Calculations on orthorhombic YSc$_{2}$N$_{3}$ (yttrium scandium nitride) (Pmmn) with DFT-PBEsol yield a volume of the unit cell of 146.5 Å³ and a number of formula units Z of 2. With DFT-r2SCAN, we obtain for cubic NaBaAlH$_{6}$ (sodium barium aluminum hydride) (F$\bar{4}$3m) a volume of the unit cell (Z = 4) of 454.7 Å³ and a volume per atom of 12.63 Å³. Calculations on LaRhGe (P21/c) with DFT-r2SCAN yield a volume of the unit cell (12 atoms) of 262.7 Å³. Calculations on kyawthuite (bismuth antimonate) (C2/c) with rVV10 yield a volume of the unit cell of 327.8 Å³ and a number of formula units Z of 4. Calculations on hexagonal V$_{2}$W$_{2}$AlC$_{3}$ (vanadium tungsten aluminum carbide) (P6$_{3}$/mmc) with DFT-r2SCAN yield a volume of the unit cell of 177.6 Å³, a number of atoms in the cell of 16 and a volume per atom of 11.10 Å³. Calculations on monoclinic FeMnO$_{3}$ (iron manganese oxide) (P2$_{1}$/m) with MACE-MPA-0 (machine-learned potential) yield a volume of the unit cell of 113.7 Å³ and a number of atoms in the cell of 10. Calculations on orthorhombic intermetallic ZrMnIr (Imma) with DFT-PBEsol yield a volume of the unit cell of 185.4 Å³, a number of formula units Z of 4 and a volume per atom of 15.45 Å³. Calculations on rhombohedral AlIn$_{3}$P$_{3}$As (R3m) with SevenNet-0 (machine-learned potential) yield a volume of the unit cell (hexagonal axes) of 615.6 Å³ and a number of formula units Z of 3. With r2SCAN+U, we obtain for monoclinic Sr$_{2}$FeTaO$_{6}$ (strontium iron tantalum oxide) (P2$_{1}$/c) a volume of the unit cell of 250.6 Å³ and a number of atoms in the cell of 20. Calculations on orthorhombic ScGeNO$_{2}$ (Imma) with DFT-HSE06 yield a volume of the unit cell of 199.2 Å³, a number of formula units Z of 4 and a volume per atom of 9.962 Å³. With rigid-ion Morse (force field), we obtain for Sc2ZnSnO6 (P-6m2) a volume of the unit cell of 123.0 Å³ and a number of atoms in the cell of 10. With DFT (LDA), we obtain for hafnium zirconate (HfZrO$_{4}$) (I4$_{1}$/a) a volume of the unit cell of 256.1 Å³ and a number of atoms in the cell of 24.